WC gives LaZn₂Al₂ (space group I4/mmm, no. 139) a volume of the unit cell (Z = 2) of 193.4 Å³.

optB86b-vdW predicts that LiB₂C₂ (space group P3̄m1, no. 164) has a unit cell volume of 41.15 Å³ and a number of atoms in the cell of 5.